{"formula": "A-type Dy2O3", "case": "Dy-site vacancy (VDy), growth conditions most conducive to defect formation", "xc": "r2SCAN with HSE06 band edges", "remark": "further charges may be stable", "formation energy at the VBM for charge state +3 [eV]": 3.26, "formation energy at the VBM for charge state +2 [eV]": 3.05, "formation energy at the VBM for charge state +1 [eV]": 3.96, "formation energy at the VBM for charge state 0 [eV]": 5.14, "formation energy at the VBM for charge state -1 [eV]": 6.23, "formation energy at the VBM for charge state -3 [eV]": 9.00}
{"formula": "Mo2Ta", "sg": "P4/mmm, no. 123", "xc": "r²SCAN", "compression modulus [GPa]": 253}
{"formula": "Cr2NiO4", "sg": "Ima2, no. 46", "case": "neutral Ni-site vacancy (VNi), Ni-rich regime", "xc": "r2SCAN+U", "ΔM_tot [μB]": 2.1}
{"formula": "Mg3Ir on amorphous ZrO2", "xc": "r²SCAN", "remark": "a learned potential made the glass", "Φm of the separated electrode [eV]": 3.29}